| compound | symmetry | method | result |
|---|---|---|---|
| rhombohedral ordered Ga₂.₅Al₇.₅O₁₃ | #166 | r²SCAN | unit-cell volume (hexagonal axes, 138 atoms) 1501 Å³; volume per atom 10.88 Å³ |
| tetragonal Sc₄CPb₂ | #139 | r²SCAN | unit-cell volume (14 atoms) 302.3 Å³; volume per atom 21.59 Å³ |
| double perovskite TaAlSr₂O₆ | - | r²SCAN | unit-cell volume 472.0 Å³; number of atoms in the cell 40 |
| hexagonal-diamond Ge | - | PET-OMAD-S (machine-learned potential) | unit-cell volume 91.07 Å³; number of atoms in the cell 4; volume per atom 22.77 Å³ |
| orthorhombic YInSe₂ | #67 | SevenNet-0 (machine-learned potential) | unit-cell volume (16 atoms) 422.8 Å³ |
| rhombohedral SnZrHfSe₆ | #146 | rev-vdW-DF2 | unit-cell volume (hexagonal axes) 694.1 Å³; number of atoms in the cell 27 |
| α-PbO2-type SnO₂ | #60 | LDA | unit-cell volume (12 atoms) 142.4 Å³; volume per atom 11.86 Å³ |
| monoclinic BeLiF₃ | #9 | r²SCAN+rVV10 | unit-cell volume 230.2 Å³; number of formula units Z 4; volume per atom 11.51 Å³ |
| hexagonal Mn₃Ca₂Sr₂F₁₄ | #189 | PBE+U | unit-cell volume 289.8 Å³; number of formula units Z 1; volume per atom 13.80 Å³ |
| MgZn3Hg2S5Se | Cm | r²SCAN+rVV10 | unit-cell volume 533.9 Å³; number of formula units Z 2 |
| wurtzite InP | - | GFN1-xTB (tight binding) | unit-cell volume (4 atoms) 106.8 Å³ |
| monoclinic Ta₂Hf₆BaSb₄S₂₄ | #12 | r²SCAN | unit-cell volume (74 atoms) 2147 Å³ |